{"formula": "cubic diamond (C)", "xc": "PBE0", "high-frequency dielectric constant": 5.54, "experimental value": "electronic permittivity = 5.7 (diamond, from n squared)"}
{"formula": "TlDyS2", "sg": "R-3m", "case": "electrons as charge carriers", "xc": "r2SCAN with spin–orbit coupling", "thermoelectric power at 900 K and a carrier density of 1e+18 cm⁻³ [uV/K]": -759, "thermoelectric power at 900 K and a carrier density of 1e+19 cm⁻³ [uV/K]": -561, "thermoelectric power at 900 K and a carrier density of 1e+20 cm⁻³ [uV/K]": -364, "thermoelectric power at 900 K and a carrier density of 1e+21 cm⁻³ [uV/K]": -179}
{"formula": "Y2RhPd", "sg": "P4/mmm", "xc": "r2SCAN", "modulus of rigidity (G) [GPa]": 35.3, "Young's modulus [GPa]": 95.5, "Poisson ratio": 0.35, "D_calc [g/cm^3]": 7.78, "bulk modulus under hydrostatic loading [GPa]": 106, "universal anisotropic index": 0.02}
{"formula": "C4H10BN3", "sg": "P21/c", "xc": "r2SCAN+rVV10", "electron effective mass at 16° from [101] [m_e]": 4.5, "electron effective mass at 10° from [10−1] [m_e]": 6.4, "me* along b [m_e]": 8.0}
{"formula": "Ca2MgCl6", "sg": "C2/m", "xc": "r2SCAN+rVV10 shifted to the HSE06 gap", "threshold energy for direct absorption of 1 per micrometer [eV]": 6.68, "calculated offset of the absorption onset above the band gap [eV]": 0.15, "threshold energy for direct absorption of 10 per micrometer [eV]": 7.32, "absorption coefficient at 589 nm from direct transitions [per μm]": 0.00, "η_max of an ideal 0.5 μm thick solar cell (direct transitions only) [%]": 0.0}
{"formula": "cubic Li3Sb(111)/orthorhombic PbBr2(001)", "xc": "r2SCAN+rVV10", "separation work [J/m^2]": 0.647, "minimum atom–atom distance between film and substrate [Å]": 2.49, "interface dipole barrier [eV]": -0.358}
{"formula": "PbLaPaO2", "sg": "I4mm", "xc": "HSE06", "calculated bandgap [eV]": 0.00}
{"formula": "SrLaSe2", "sg": "P4/mmm", "xc": "r2SCAN+rVV10", "real relative permittivity (n² − k²) at 633 nm": 1.0, "imaginary relative permittivity (2nk) at 633 nm": 2.5}
{"formula": "Li3La2As3", "sg": "P6_3/mcm", "case": "(10-12) surface", "xc": "r2SCAN+rVV10", "γ_surf [J/m^2]": 0.87}
{"formula": "Zn3(AsO4)2", "sg": "P2_1/c", "case": "electrons as charge carriers", "xc": "HSE06 with spin–orbit coupling", "peak τ-scaled power factor σS²/τ at 300 K [×10¹⁰ W/(m K² s)]": 2.5, "peak τ-scaled power factor σS²/τ at 600 K [×10¹⁰ W/(m K² s)]": 7.0, "peak τ-scaled power factor σS²/τ at 900 K [×10¹⁰ W/(m K² s)]": 13}
{"formula": "CsNBr", "sg": "P-3m1", "xc": "r2SCAN+rVV10 shifted to the HSE06 gap", "n(0)": 1.55, "high-frequency dielectric constant": 2.41, "589 nm refractive index": 1.57, "optical anisotropy Δn in the long-wavelength limit": 0.044, "Δn at 589 nm": 0.044, "Abbe coefficient": 41}
{"formula": "MnCrS4", "sg": "P2/m", "xc": "r2SCAN with spin–orbit coupling", "Cr orbital magnetic moment (spin quantization axis along b) [μB]": -0.023}